Simulation summary

* BaV₅O₈ (P4/m): r2SCAN+D3(BJ) unit-cell volume 147.8 Å³, number of atoms in the cell 14
* Lu₁₂Cr₂Sn₃ (I4/mmm): DFT-PBE unit-cell volume 881.6 Å³, number of atoms in the cell 34
* Na2CaRuO4 (Imma): DFT (r2SCAN) unit-cell volume 382.4 Å³, number of atoms in the cell 32
* CaAgZn (C2/m): PET-OMat-S (machine-learned potential) unit-cell volume (12 atoms) 270.9 Å³
* Eu3ErGa2 (Pmc21): DFT (r2SCAN) unit-cell volume (12 atoms) 346.0 Å³
* La3Pt4Ga4 (Immm): DFT (r2SCAN) unit-cell volume (Z = 2) 470.7 Å³, volume per atom 21.40 Å³
* HfZrN₂ (P6̄m2): optB88-vdW unit-cell volume 47.38 Å³, number of atoms in the cell 4
* PdGeTe₄ (P2/m): r2SCAN+rVV10 unit-cell volume 153.2 Å³, number of atoms in the cell 6
* sodium hydride (NaH) (P6₃/mmc): DFT (r2SCAN) unit-cell volume 55.80 Å³, number of formula units Z 2
* lithium zinc phosphide (LiZnP) (F4̄3m): r2SCAN0 unit-cell volume (12 atoms) 185.8 Å³, volume per atom 15.48 Å³
* CsNdO₂ (R3̄m): DFT-PBEsol unit-cell volume (hexagonal axes, 12 atoms) 230.1 Å³, volume per atom 19.18 Å³
* VPd₂ (Immm): DFT (r2SCAN) unit-cell volume 86.58 Å³, number of formula units Z 2